First-principles data

orthorhombic CsPu$_2$F$_7$ (space group Cmmm) by r2SCAN+U -> Cs 5p orbital occupancy per atom 5.9, occupied Cs 5p band center relative to the valence band maximum -8.36 eV, Pu 6d orbital occupancy per atom 0.9, occupied Pu 6d band center relative to the valence band maximum -5.84 eV, Pu 5f orbital occupancy per atom 5.2, occupied Pu 5f band center relative to the valence band maximum -0.37 eV
monoclinic C$_8$H$_{12}$CaN$_2$O$_8$ (space group P2$_1$/c) by r2SCAN+rVV10 -> C 2p orbital occupancy per atom 2.3, occupied C 2p band center relative to the valence band maximum -5.55 eV, O 2p orbital occupancy per atom 4.8, occupied O 2p band center relative to the valence band maximum -3.11 eV, N 2p orbital occupancy per atom 3.1, occupied N 2p band center relative to the valence band maximum -4.68 eV